formula & space group & theory & result \\
\hline
tetragonal TiCrMnC & P4/nmm & GGA-PBEsol & cell volume V 85.76 Å³; number of atoms in the cell 8 \\
orthorhombic Al7GaP4As4 & Pmm2 & GGA-PBE & volume of the conventional unit cell (16 atoms) 354.6 Å³ \\
rhombohedral TlLuTe2 & R-3m & r²SCAN+rVV10 & conventional cell volume (hexagonal axes, Z = 3) 398.3 Å³; volume per atom 33.19 Å³ \\
PrNi & Cmcm & LAK & volume of the conventional unit cell (Z = 4) 190.0 Å³ \\
rhombohedral GaAlN2 & R-3m & GGA-PBEsol & unit-cell volume (hexagonal axes) 106.2 Å³; number of atoms in the cell 12; volume per atom 8.851 Å³ \\
triclinic phosphorus(III) chloride & P-1 & r²SCAN+D4 & unit-cell volume 225.9 Å³; number of formula units Z 2; volume per atom 28.24 Å³ \\
TaCrAlC & P-6m2 & PET-OMat-S (machine-learned potential) & conventional cell volume 104.4 Å³; number of atoms in the cell 8 \\
orthorhombic Si2CSn & Fmm2 & LDA & unit cell volume (16 atoms) 286.8 Å³ \\
L10 iron platinum & P4/mmm & BLYP & volume of the conventional unit cell (Z = 1) 29.56 Å³; volume per atom 14.78 Å³ \\
hexagonal Zn3PAs & P-6m2 & GGA-PBEsol & volume of the conventional unit cell (Z = 1) 97.48 Å³ \\
Pb3Si3N8 & P-6 & GGA-PBEsol & cell volume 192.1 Å³; number of atoms in the cell 14 \\
hexagonal Zr6Al2P & P-62m & r²SCAN & cell volume (Z = 1) 184.2 Å³ \\
tetragonal Ca5Au3 & I4/mcm & r²SCAN & conventional cell volume (Z = 4) 887.7 Å³ \\
orthorhombic La3Rh2Pt2Ge4 & Immm & r²SCAN & cell volume V (Z = 2) 458.5 Å³ \\
Zr6MnInBi & P-6 & r²SCAN & unit cell volume 197.3 Å³; number of formula units Z 1 \\
monoclinic Sc4InGaN6 & Pm & GGA-PBEsol & unit cell volume 133.5 Å³; number of atoms in the cell 12 \\